Computed values

RhPd3As8 (R-3, No. 148), Au_{Pd}, 1 in 6
functional: optB88-vdW
density of states within about 0.4 eV of the Fermi level: 0.286 states/eV per atom

WMo3S8 (P-6m2)
functional: r2SCAN and r2SCAN+rVV10
remark: signs depend on the cell's orientation
electrons' part of the Pockels coefficient (r22): 0.10 pm/V

Hf6NiPd (Pm-3, No. 200)
functional: r2SCAN
density: 13.32 g/cm³
energy above competing phases: 193 meV/atom
cohesive energy: 5.99 eV/atom
states at Fermi level: 1.08 per eV per atom

Ba2CdSeO6 (Fm-3m, No. 225)
functional: vdW-DF-cx
bulk modulus: 114 GPa